Calculated properties

zircon-type YAsO4 (I41/amd) | HSE06 | computed Eg (direct): 6.11 eV
Na2NiPd2Se4 (Fmmm) | r²SCAN | mean bond length at the Ni site for 4-fold coordination: 2.316 angstrom
SnGeSiS6 (P-1) | r²SCAN+rVV10 | enthalpy of formation: -0.48 eV atom⁻¹
NaCa2YCl8 (P2/m) | r²SCAN+rVV10 | n(Y 4d) per atom summed over filled states: 1.6 | n(Cl 3p) per atom summed over filled states: 5.7 | occupied Cl 3p band center relative to the valence band maximum: -1.25 eV
amorphous La2Si2O7 on GaN | dielectric-dependent PBE0 (remark: a learned potential made the glass) | computed forbidden gap width of the dielectric: 6.752 eV
RbIO4 (I41/a), O vacancy | r²SCAN with HSE06 band edges (remark: further charges may be stable) | 0–0 transition energy for electron capture starting from charge state +1: 3.35 eV | relaxation energy for electron capture in charge state +1: 0.70 eV | average phonon energy for electron capture in charge state +1: 42 meV | Huang–Rhys factor S (lower bound, electron capture, q = +1): 16.9 | classical barrier height Eb for radiationless electron capture at defect charge +1: 2.49 eV | vertical emission energy for radiative electron capture by the +1 state: 2.65 eV
Ag3P11 (Cm), electrons as charge carriers | r²SCAN + spin-orbit coupling (remark: The undoped crystal's own electrons and holes change the coefficient by 10 μV/K or more up to 10¹⁸ per cm³ at 900 K, and the second set's often at heavier doping and lower temperature too. Those values hang on the gap, and on giving electrons and holes the same relaxation time. r2SCAN usually makes a gap too narrow. HSE06 gives these bands a gap of 1.44 eV) | Seebeck coefficient α for a doping density of 1e+18/cm³ at room temperature: -561 μV K⁻¹ | Seebeck coefficient α for a doping density of 1e+19/cm³ at room temperature: -364 μV K⁻¹ | Seebeck coefficient α for a doping density of 1e+20/cm³ at room temperature: -181 μV K⁻¹ | Seebeck coefficient α for a doping density of 1e+21/cm³ at room temperature: -49 μV K⁻¹
Pb2EuI6 (R-3m) | r²SCAN+rVV10 | enthalpy of formation: -1.10 eV atom⁻¹
Ag3Bi3InSe8 (R-3m) | r²SCAN+rVV10 | imaginary part of the interband dielectric function at 0.5 eV: 10 | imaginary part of the interband dielectric function at 0.75 eV: 4.9 | imaginary part of the interband dielectric function at 1 eV: 2.9 | imaginary part of the interband dielectric function at 1.25 eV: 2.3 | imaginary part of the interband dielectric function at 1.5 eV: 2.6 | imaginary part of the interband dielectric function at 2 eV: 15
BaGaGeH (P3m1) | r²SCAN | mean on-site interatomic force constant (IFC) for Ba: 77 N/m | mean on-site interatomic force constant (IFC) for Ga: 124 N/m | mean on-site interatomic force constant (IFC) for Ge: 109 N/m | mean on-site interatomic force constant (IFC) for H: 61 N/m
La3Pt2Si3 (Cmcm) | r²SCAN | modulus of rigidity: 43.5 GPa | Young's modulus E: 112 GPa | Poisson's ratio: 0.29 | volumetric mass density: 7.92 g/cc | bulk modulus: 88.2 GPa | elastic anisotropy (universal index): 0.07
CaYPt4In2 (P-6m2) | r²SCAN | enthalpy of formation: -0.95 eV atom⁻¹
Bi2O2Se (I4/mmm) | r²SCAN | Voigt–Reuss–Hill shear modulus: 26.67 GPa | aggregate Young's modulus Y (VRH): 72.58 GPa | single-crystal elastic constant C11: 167.3 GPa | single-crystal elastic constant C12: 76.04 GPa | single-crystal elastic constant C13: 45.46 GPa | single-crystal elastic constant C33: 128.2 GPa [measured: Young's modulus = 59.9 GPa]
LiSi2N3 (Cmc2_1), free holes | r²SCAN + spin-orbit coupling | Seebeck coefficient α for a doping density of 1e+18/cm³ at room temperature: 694 μV K⁻¹ | Seebeck coefficient α for a doping density of 1e+19/cm³ at room temperature: 496 μV K⁻¹ | Seebeck coefficient α for a doping density of 1e+20/cm³ at room temperature: 299 μV K⁻¹ | Seebeck coefficient α for a doping density of 1e+21/cm³ at room temperature: 113 μV K⁻¹
Mg2NiNb2O8 (C2/c) | r²SCAN+U (remark: without LO-TO splitting) | highest Γ-point phonon frequency: 860 cm^-1
Rb2PbRh3F12 (R-3m) | r²SCAN | V/N: 16.2 Å³ per atom